{"formula": "Sr2OTe", "sg": "P4/nmm", "xc": "DFT (PBEsol)", "lowest optical phonon at the zone centre (negative if imaginary) [cm⁻¹]": 47.72, "mean lattice thermal conductivity at 300 K [W/(m K)]": 3.944, "lattice thermal conductivity across the c axis at 300 K [W/(m K)]": 4.465, "lattice thermal conductivity along the c axis at 300 K [W/(m K)]": 2.902, "mean lattice thermal conductivity at 300 K with a single isotope of each element [W/(m K)]": 3.992}
{"formula": "CrCmS3", "sg": "Pnma", "xc": "DFT (r2SCAN)", "mean Bader basin volume (Cr) [Å³]": 9.6, "mean Bader basin volume (Cm) [Å³]": 18.4, "mean Bader basin volume (S) [Å³]": 21.9}
{"formula": "AgSnSiSe4", "sg": "I-4", "xc": "r²SCAN+rVV10", "net spin moment (with spin-orbit coupling) [μB per formula unit]": 0.70}
{"formula": "CuZn2AlSe4", "sg": "I-42m", "case": "copper antisite on the zinc site", "xc": "hybrid DFT (HSE06)", "transition level above valence band (0/-1) [eV]": 0.47, "transition level below conduction band (0/-1) [eV]": 1.77}
{"formula": "Ca2ZrTiO6", "sg": "P2_1/c", "case": "at T = 600 K", "xc": "DFT (r2SCAN)", "lattice thermal conductivity within one 100 nm grain (a) [W/(m K)]": 2.5, "lattice thermal conductivity within one 100 nm grain (b) [W/(m K)]": 2.4, "lattice thermal conductivity within one 100 nm grain (c) [W/(m K)]": 2.4}
{"formula": "NaFe3Cl12", "sg": "R3c", "xc": "r²SCAN+U+rVV10", "energy of formation [eV/atom]": -0.9}
{"formula": "TaNi7Pt4", "sg": "P-1", "xc": "DFT (r2SCAN)", "magnetisation [T]": 0.35, "spin polarisation at Fermi level [%]": -54}
{"formula": "Y6SiP2Te3", "sg": "C2/m", "xc": "r²SCAN+rVV10", "band centre from the Fermi level (filled shells, Te 5s) [eV]": -12.28, "electrons per atom (filled shells, Te 5p)": 4.6, "band centre from the Fermi level (filled shells, Te 5p) [eV]": -3.90}
{"formula": "Ni3Si", "sg": "Pm-3m", "case": "-1% uniaxial strain along [110]", "xc": "HSE03", "lowest optical phonon at the zone centre (negative if imaginary) [cm⁻¹]": 203.8}
{"formula": "Sc2AsS", "sg": "P63/mmc", "xc": "DFT (r2SCAN)", "quadrupole coupling size (As) [MHz]": 12.8, "highest NQR line (As) [MHz]": 6.39, "field gradient Vzz (S) [×10²¹ V/m²]": -0.05, "field gradient's asymmetry (S)": 0.00, "quadrupole coupling size (S) [MHz]": 0.085, "highest NQR line (S) [MHz]": 0.043}
{"formula": "Nb2V3Al", "sg": "R-3m", "xc": "DFT-LDA", "density of states within about 0.2 eV of the Fermi level [states/eV per atom]": 1.060}
{"formula": "P63/mmc Hf(0001) on P-3m1 BaMg2Sb2(0001)", "xc": "r²SCAN+rVV10 with HSE06 band edges", "remark": "this method failed a lab check: a barrier's change between two metals on one substrate", "electron barrier [eV]": 0.207, "hole barrier [eV]": 0.959}
{"formula": "Ba3SiS5", "sg": "I4/mcm", "xc": "r²SCAN+rVV10", "rms displacement along one axis at 0 K (Ba) [Å]": 0.041, "rms displacement along one axis at 0 K (Si) [Å]": 0.048, "rms displacement along one axis at 0 K (S) [Å]": 0.059}
{"formula": "Y2Rh5Zn2Sb", "sg": "P4/mbm", "xc": "DFT (r2SCAN)", "states at Fermi level with spin-orbit coupling [per eV per atom]": 0.42}
{"formula": "Hg2Zn4S5Se", "sg": "R3m", "xc": "Stillinger-Weber (force field)", "lowest optical phonon at the zone centre (negative if imaginary) [cm⁻¹]": 32.19}
{"formula": "Rb2Yb2SbP", "sg": "P4mm", "xc": "r²SCAN+rVV10", "electron mass (in the ab plane) [m_e]": 1.4, "electron mass (along c) [m_e]": 0.49}
{"formula": "NaOsO4", "sg": "I4_1/a", "xc": "r²SCAN shifted to the HSE06 gap", "refractive index at 589 nm (across c)": 1.90, "refractive index at 589 nm (along c)": 2.41}
{"formula": "Ba3Pd4Zn4", "sg": "I-43m", "xc": "DFT (r2SCAN)", "plasma frequency [eV]": 3.25, "rms Fermi velocity [×10⁵ m/s]": 3.89, "resistivity times mean free path [×10⁻¹⁶ Ω m²]": 20.1}
{"formula": "ZnGaN2", "sg": "P-4m2", "xc": "MS2", "remark": "doubtful: it includes the strain energy of another functional's geometry", "energy of mixing from ZnN and GaN in the F-43m structure [meV/atom]": 26.32}
{"formula": "ordered Mg0.75Zn0.25S", "sg": "P-43m", "case": "zinc antisite on the sulfur site", "xc": "r²SCAN with HSE06 band edges", "remark": "further charges may be stable", "transition level above valence band (+2/+1) [eV]": 2.39, "transition level below conduction band (+2/+1) [eV]": 1.71, "transition level above valence band (+1/0) [eV]": 2.75, "transition level below conduction band (+1/0) [eV]": 1.35, "transition level above valence band (0/-1) [eV]": 3.77, "transition level below conduction band (0/-1) [eV]": 0.33}
{"formula": "PdGa2O3", "sg": "Cm", "xc": "DFT (r2SCAN)", "energy of formation [eV/atom]": -1.7}
{"formula": "C9H4Cl6O4", "sg": "P2_1", "xc": "r²SCAN+rVV10", "mean electron mass [m_e]": 22.00}
{"formula": "PbCrReO6", "sg": "P312", "xc": "r²SCAN+U shifted to the HSE06 gap", "refractive index at long wavelengths": 2.61, "electronic permittivity": 6.82, "refractive index at 589 nm": 3.16, "birefringence at long wavelengths": 0.051, "birefringence at 589 nm": 0.131, "onset of direct absorption at 1 per μm [eV]": 2.17}
{"formula": "Ag3PO4(100) on top of MgO(100)", "xc": "r²SCAN+rVV10 with HSE06 band edges", "valence offset (film less substrate) [eV]": 0.265, "conduction offset (film less substrate) [eV]": -4.66}